Simulation summary

* Au₄CoGa (Cmmm, no. 65): r2SCAN (remark: another spin order may be lower) total magnetic moment 1.98 μB/formula unit
* Ga₃Hf₃IrRh₂ (P-62m, no. 189): r2SCAN total magnetic moment 0.00 μB/formula unit
* YPS (Pnma): r2SCAN+rVV10 total magnetic moment 0.00 μB/formula unit
* GaMnO₃ (Pnma, no. 62): r2SCAN (remark: the magnetic order is undecided) total magnetic moment 4.0 μB/formula unit